## CoNi2Al3 [P4/mmm]
PET-OMAD-S (machine-learned potential) results
lowest ω_opt(Γ) (< 0 if imaginary): 144.6 1/cm
α_V/3 (300 K): 12.51 ppm/K
Grüneisen parameter at 300 K: 1.936
molar heat capacity at constant pressure and 300 K: 135.30 J/(mol K)
298.15 K entropy: 146.88 J/(mol K)

## hexagonal BaCuSb [P-6m2]
PET-OMAD-S (machine-learned potential) results
lowest ω_opt(Γ) (< 0 if imaginary): 86.46 1/cm
α_V/3 (300 K): 19.40 ppm/K
basal-plane linear expansion coefficient α_⊥ at 300 K: 2.617 ppm/K
linear thermal expansivity along c at 300 K: 52.97 ppm/K
Grüneisen parameter at 300 K: 1.829
molar heat capacity at constant pressure and 300 K: 75.42 J/(mol K)

## cubic MgZrIrAl [F-43m]
DFT (LDA) results
lowest ω_opt(Γ) (< 0 if imaginary): 154.6 1/cm
mean electronic dielectric constant ε_∞: 19.33
α_V/3 (300 K): 9.077 ppm/K
Grüneisen parameter at 300 K: 1.850
molar heat capacity at constant pressure and 300 K: 91.48 J/(mol K)
298.15 K entropy: 112.92 J/(mol K)

## hexagonal IrPd [P-6m2]
PET-OMAD-S (machine-learned potential) results
lowest ω_opt(Γ) (< 0 if imaginary): 101.0 1/cm
α_V/3 (300 K): 7.950 ppm/K
basal-plane linear expansion coefficient α_⊥ at 300 K: 2.024 ppm/K
linear thermal expansivity along c at 300 K: 19.80 ppm/K
Grüneisen parameter at 300 K: 2.439
molar heat capacity at constant pressure and 300 K: 48.64 J/(mol K)

## CaO [P63/mmc]
PET-OMAD-S (machine-learned potential) results
lowest ω_opt(Γ) (< 0 if imaginary): 199.4 1/cm
α_V/3 (300 K): 9.364 ppm/K
basal-plane linear expansion coefficient α_⊥ at 300 K: 7.576 ppm/K
linear thermal expansivity along c at 300 K: 12.94 ppm/K
Grüneisen parameter at 300 K: 1.192
molar heat capacity at constant pressure and 300 K: 42.18 J/(mol K)
measured: CaO (Fm-3m): linear thermal expansion coefficient 13.6 10⁻⁶/K (293 to 1473 K), linear thermal expansion coefficient 13 10⁻⁶/K (mean value up to 1200 C); CaO (NaCl type, Fm-3m): linear thermal expansion coefficient 13.1 10⁻⁶/K (273 to 573 K); CaO (lime, Fm-3m): Grüneisen parameter 1.19 (298 K), heat capacity 42.8 J/(mol K) (298 K)

## orthorhombic HfNiSi [Pnma]
PET-OMAD-S (machine-learned potential) results
lowest ω_opt(Γ) (< 0 if imaginary): 108.8 1/cm
α_V/3 (300 K): 8.593 ppm/K
Grüneisen parameter at 300 K: 1.690
molar heat capacity at constant pressure and 300 K: 67.92 J/(mol K)
298.15 K entropy: 83.22 J/(mol K)

## orthorhombic Ir2Pt [Immm]
DFT-PBEsol results
lowest ω_opt(Γ) (< 0 if imaginary): 111.7 1/cm
α_V/3 (300 K): 6.789 ppm/K
Grüneisen parameter at 300 K: 2.517
molar heat capacity at constant pressure and 300 K: 75.63 J/(mol K)
298.15 K entropy: 111.27 J/(mol K)

## tetragonal In4PAs3 [I-42m]
DFT-r2SCAN results
lowest ω_opt(Γ) (< 0 if imaginary): 56.89 1/cm
α_V/3 (300 K): 4.913 ppm/K
Grüneisen parameter at 300 K: 0.632
molar heat capacity at constant pressure and 300 K: 188.32 J/(mol K)
298.15 K entropy: 294.40 J/(mol K)

## orthorhombic Sc2S2Se [Immm]
DFT-r2SCAN results
lowest ω_opt(Γ) (< 0 if imaginary): 78.29 1/cm
α_V/3 (300 K): 9.202 ppm/K
Grüneisen parameter at 300 K: 0.970
molar heat capacity at constant pressure and 300 K: 114.65 J/(mol K)
298.15 K entropy: 146.10 J/(mol K)

## cubic MgScPtAg [F-43m]
DFT-r2SCAN results
lowest ω_opt(Γ) (< 0 if imaginary): 82.22 1/cm
α_V/3 (300 K): 14.28 ppm/K
Grüneisen parameter at 300 K: 2.101
molar heat capacity at constant pressure and 300 K: 98.52 J/(mol K)
298.15 K entropy: 151.92 J/(mol K)

## hexagonal sodium phosphide (Na3P) [P63/mmc]
DFT-PBEsol results
lowest ω_opt(Γ) (< 0 if imaginary): 86.22 1/cm
α_V/3 (300 K): 30.25 ppm/K
basal-plane linear expansion coefficient α_⊥ at 300 K: 35.54 ppm/K
linear thermal expansivity along c at 300 K: 19.68 ppm/K
Grüneisen parameter at 300 K: 1.380
molar heat capacity at constant pressure and 300 K: 98.44 J/(mol K)

## orthorhombic Ga2AlPSb2 [Imm2]
PET-OMAD-S (machine-learned potential) results
lowest ω_opt(Γ) (< 0 if imaginary): 51.48 1/cm
α_V/3 (300 K): 4.401 ppm/K
Grüneisen parameter at 300 K: 0.511
molar heat capacity at constant pressure and 300 K: 138.12 J/(mol K)
298.15 K entropy: 202.68 J/(mol K)